compound  symmetry  case  theory  ω at 50% κ$_{ph}$ accumulation (100 nm grains) [1/cm]  ω at 90% κ$_{ph}$ accumulation (100 nm grains) [1/cm]
La3CuSnS7  P63  at 600 K  r2SCAN  38  91
tetragonal ZrOS  -  at 300 K  r2SCAN  163  454
Mg$_{3}$IrO$_{6}$  No. 148  at 300 K  r2SCAN  77  247
orthorhombic YMnO$_{3}$  No. 62  at 300 K  r2SCAN+U  97  402
CdBeSe$_{2}$  No. 33  at 300 K  r2SCAN  44  152
CuIn2PSe2  I-4m2  at 300 K  r2SCAN+rVV10  50  98
WMo$_{3}$Te$_{2}$Se$_{6}$  No. 156  at 300 K  r2SCAN+rVV10  81  130
La5B4N9  Pbcm  at 300 K  r2SCAN  54  184
Rb2PtC2  P-3m1  at 600 K  r2SCAN  91  437
Mg$_{3}$BN$_{3}$  No. 176  at 300 K  r2SCAN  149  315
Sr3Ge2B6O16  P-1  at 600 K  r2SCAN  68  298
olivine-type MgCoSiO$_{4}$  -  at 300 K  r2SCAN+U  106  280